With r²SCAN, we obtain for Pb3 Se2 Sn1 Te2 (No. 8) a volume of the conventional unit cell of 507.5 Å³ and a number of atoms in the cell of 16. Calculations on Sc3Ti3FeBiSb (P-62m) with PBEsol yield a volume of the conventional unit cell of 353.7 Å³, a number of atoms in the cell of 18 and a volume per atom of 19.65 Å³. Calculations on F6 K2 Pb1 Sn1 (No. 6) with r²SCAN yield a volume of the conventional unit cell of 202.2 Å³ and a number of formula units Z of 1. With r2SCAN+D3(BJ), we obtain for Bi2 S3 (No. 166) a volume of the conventional unit cell (hexagonal axes, 15 atoms) of 391.3 Å³. With r²SCAN, we obtain for Ga4 O8 Sn1 (No. 12) a volume of the conventional unit cell of 300.3 Å³ and a number of formula units Z of 2. With PBEsol, we obtain for Ag1 As1 Cl6 K1 (No. 5) a volume of the conventional unit cell (18 atoms) of 515.5 Å³ and a volume per atom of 28.64 Å³. With HSE06, we obtain for MoNiCu (P-6m2) a volume of the conventional unit cell (3 atoms) of 36.73 Å³ and a volume per atom of 12.24 Å³. With r2SCAN+rVV10, we obtain for As1 Ga3 N2 (No. 36) a volume of the conventional unit cell (Z = 4) of 342.2 Å³ and a volume per atom of 14.26 Å³. With PBEsol, we obtain for Pd1 Pt1 Se2 Te2 (No. 10) a volume of the conventional unit cell of 131.6 Å³, a number of atoms in the cell of 6 and a volume per atom of 21.93 Å³. With HSE06, we obtain for Ag1 Cu5 (No. 123) a volume of the conventional unit cell of 77.99 Å³ and a number of atoms in the cell of 6. With HSE06, we obtain for As1 P3 Sb4 Ti8 (No. 139) a volume of the conventional unit cell of 597.2 Å³ and a number of formula units Z of 2. Calculations on Ba1 Mg1 Na2 O8 V2 (No. 147) with r2SCAN+D3(BJ)-ATM yield a volume of the conventional unit cell of 184.0 Å³ and a number of formula units Z of 1. With r2SCAN+D3(BJ), we obtain for As6 Au1 Ga2 Sb3 (No. 156) a volume of the conventional unit cell of 334.2 Å³ and a number of atoms in the cell of 12. Calculations on F2 Se1 Te1 Y2 (No. 12) with r2SCAN+D3(BJ)-ATM yield a volume of the conventional unit cell of 541.8 Å³, a number of atoms in the cell of 24 and a volume per atom of 22.58 Å³. With r2SCANh, we obtain for Cl1 F6 La1 Pb2 (No. 160) a volume of the conventional unit cell (hexagonal axes) of 522.3 Å³ and a number of atoms in the cell of 30. Calculations on Cd1 O1 (No. 194) with HSE06 yield a volume of the conventional unit cell (Z = 2) of 62.06 Å³ and a volume per atom of 15.52 Å³. With PBEsol, we obtain for Hf1 Nb1 O6 Pb2 (No. 123) a volume of the conventional unit cell of 135.2 Å³ and a number of formula units Z of 1. Calculations on C5 Ge3 Pb1 Sn1 (No. 160) with r2SCAN+rVV10 yield a volume of the conventional unit cell (hexagonal axes) of 415.3 Å³ and a number of formula units Z of 3. Calculations on Ga3BN3P (P3m1) with LDA yield a volume of the conventional unit cell (8 atoms) of 90.21 Å³ and a volume per atom of 11.28 Å³. With PET-OMAD-S (machine-learned potential), we obtain for Ge2 Si1 Sn1 (No. 160) a volume of the conventional unit cell (hexagonal axes, 12 atoms) of 296.6 Å³. Calculations on Ca1 Hf3 O8 Rb2 (No. 166) with r²SCAN yield a volume of the conventional unit cell (hexagonal axes, 42 atoms) of 735.4 Å³. With SevenNet-0 (machine-learned potential), we obtain for Cd2 Mg2 Se5 Zn1 (No. 44) a volume of the conventional unit cell of 548.4 Å³, a number of atoms in the cell of 20 and a volume per atom of 27.42 Å³. Calculations on Ge3 Si1 Sn4 (No. 25) with PBEsol yield a volume of the conventional unit cell of 224.3 Å³ and a number of formula units Z of 1. Calculations on Au3 Bi1 Na2 P1 Rb1 (No. 160) with LDA yield a volume of the conventional unit cell (hexagonal axes) of 571.2 Å³ and a number of formula units Z of 3.